Calculated properties

r²SCAN run on Zr5Ge4 (P4_12_12, #92) finished: mean energy of a set of vacancies = 2.13 eV
r2SCAN+rVV10 run on (1 0 -1) Ba2SrCaSe4 surface (P2/m, #10), BaCaSe2-terminated, with Se beneath, from the bulk band edges finished: surface ionization energy = 4.8 eV
r2SCAN + spin-orbit coupling run on ZnSnAs2 (R3m, #160) (remark: The undoped crystal's own electrons and holes change the coefficient by 10 μV/K or more up to 10¹⁹ per cm³ at 300 K, up to 10²⁰ at 600 K and up to 10²⁰ at 900 K, and the second set's often at heavier doping and lower temperature too. Those values, of which some even have their sign reversed, hang on the gap, and on giving electrons and holes the same relaxation time. r2SCAN usually makes a gap too narrow. HSE06 gives these bands a gap of 0.04 eV) finished: undoped Seebeck coefficient (300 K) = -82 μV/K, undoped Seebeck coefficient (600 K) = -94 μV/K, undoped Seebeck coefficient (900 K) = -92 μV/K
r²SCAN run on Ba5GaSi2 (I4/mcm, #140) finished: states at the Fermi level = 0.49 per eV per atom
r²SCAN run on YPdZn (P31m, #157) finished: lattice constant a = 7.273 Å, lattice constant c = 3.833 Å
r²SCAN run on CuZn2Ga (P4/mmm, #123) finished: mean Bader basin volume (Cu) = 13.7 Å³, mean Bader basin volume (Zn) = 13.7 Å³, mean Bader basin volume (Ga) = 15.5 Å³
a model fitted to full electron-phonon transport (PBEsol, on bands fitted to HSE06's) run on NaAgCl4 (P21/c) finished: best power factor with electrons, as a mean over directions, by a model fitted to full matrix elements = 3.4 μW/(cm K²)
r2SCAN+U run on YGa8V7O24 (P-3m1, #164) finished: density = 5.45 g/cm³, energy above competing phases = 59 meV/atom
r²SCAN run on fluorite PaO2 finished: superconducting gap = 0.047 meV, London penetration depth = 73 nm, coherence length = 930 nm, Sommerfeld coefficient with phonon enhancement = 6.1 mJ/(K² mol of formula units), states of both spins at Fermi level = 0.63 per eV per atom, plasma energy = 3.2 eV
LAK run on A15 Mo3Ge finished: formation energy = -0.1 eV/atom [experiment: formation enthalpy = -21 kJ/mol]
r²SCAN run on Ag2InGaSe2Te2 (C2, #5), under biaxial strain of +3% in the (001) plane, other dimensions fixed finished: lowest optical phonon at the zone centre (negative if imaginary) = 21.18 cm⁻¹
r2SCAN+rVV10 run on GeB2O3F2 (P31m) finished: mean Bader basin volume (Ge) = 15.7 Å³, mean Bader basin volume (B) = 1.1 Å³, mean Bader basin volume (O) = 11.8 Å³, mean Bader basin volume (F) = 11.8 Å³
r²SCAN run on Bi5Nb3O15 (Pnc2, #30) (remark: signs depend on the cell's orientation) finished: second-harmonic coefficient (d33) = 9.72 pm/V, second-harmonic coefficient (d32) = 2.45 pm/V, second-harmonic coefficient (d31) = 1.79 pm/V
r2SCAN+rVV10 run on C4H8Cl2NpO3 (C2/c, #15) finished: rms displacement at 298 K (Cl, a) = 0.245 Å, rms displacement at 298 K (Cl, b) = 0.137 Å, rms displacement at 298 K (Cl, c) = 0.117 Å
rev-vdW-DF2 run on cubic Laves phase YFe2 finished: formation energy = -0.1 eV/atom
PBEsol run on In2Al3N5 (R-3m, #166) finished: volume = 10 Å³/atom